With HSE06, we obtain for tetragonal Nb1 W7 in P4/mmm a unit cell volume of 128.1 Å³ and a number of atoms in the cell of 8.
With r2SCAN, we obtain for tetragonal Ba1 F1 Ir1 Sb1 in P4/nmm a unit cell volume of 180.9 Å³ and a number of atoms in the cell of 8.